Simulation summary

formula & symmetry & theory & result \\
\hline
Cd2LuF7 & Aem2, No. 39 & r2SCAN & density 7.17 g/cm³; energy above competing phases 31 meV/atom; cohesive energy 4.49 eV/atom \\
FeHPO3 & P2_1, No. 4 & r2SCAN+U & density 2.81 g/cm³; energy above competing phases 50 meV/atom \\